DFT results

The (210) surface of HfVP in Pnma (ending in P over Hf) was studied in r2SCAN, where its surface energy equals 2.13 J/m².
Within r2SCAN, Ba6IrAg in P-31c is found to have a net spin moment (with spin-orbit coupling) of 0.60 μB per formula unit.
orthorhombic BaGa₂AlGe in Imm2 was studied in r2SCAN, where its shear modulus equals 31.3 GPa, its Young's modulus equals 78.6 GPa, its Poisson ratio equals 0.26, its density equals 5.50 g/cm³, its hydrostatic bulk modulus equals 53.7 GPa and its universal anisotropy index equals 1.1.
monoclinic MnRh₄Zn₅ in C2/m was studied in r2SCAN, where its electrons per atom (filled shells, Mn 3d) equals 5.5, its band centre from the Fermi level (filled shells, Mn 3d) equals -2.90 eV, its electrons per atom (filled shells, Rh 4d) equals 8.8, its band centre from the Fermi level (filled shells, Rh 4d) equals -2.30 eV, its electrons per atom (filled shells, Zn 3d) equals 10 and its band centre from the Fermi level (filled shells, Zn 3d) equals -7.22 eV.
Within PET-OMat-S (machine-learned potential), rhombohedral Sc₂IrNi₃ in R-3m (remark: without LO-TO splitting) is found to have a top optical phonon of 320 cm⁻¹.
Within r2SCAN, Ba2Pd5As4 in Fmmm is found to have a nearest neighbours (Pd–As) of 2.50 Å and a nearest neighbours (Ba–Pd) of 3.50 Å.
Within r2SCAN, cubic TiWFe₄ in F-43m is found to have a net moment of 1.49 μB per atom.
tetragonal ordered PtSe₀.₅S₀.₅ in P-4m2 was studied in G0W0 with spin-orbit coupling, where its calculated band gap equals 1.10 eV.